* HfTa2B6 in P6/mmm: DFT (r2SCAN) ρ × λ (worst axis) 8.34 ×10⁻¹⁶ Ω m²
* SrIr6SiSb3 in P-6m2: DFT (r2SCAN) ρ × λ (worst axis) 26.5 ×10⁻¹⁶ Ω m²